| Compound | Symmetry | Functional | Result |
|---|---|---|---|
| tetragonal Pd5AlP | P4/mmm, tetragonal | DFT-r2SCAN | volume of the conventional unit cell 102.6 Å³; number of formula units Z 1 |
| tetragonal Nb3Ru4Mo | P4/mmm, tetragonal | PET-OMat-S (machine-learned potential) | volume of the conventional unit cell 126.9 Å³; number of formula units Z 1 |
| trigonal Te | - | DFT-PBE | volume of the conventional unit cell 105.1 Å³; number of atoms in the cell 3 |
| hexagonal Pt2Al3 | P63/mmc, hexagonal | r²SCAN-L | volume of the conventional unit cell 171.0 Å³; number of atoms in the cell 10; volume per atom 17.10 Å³ |